Calculated properties

InGaSe2 (P63mc) by r2SCAN with independent particles and HSE06's gap, at long wavelengths → long-wave birefringence by independent particles 0.115, long-wave refractive index by independent particles 2.75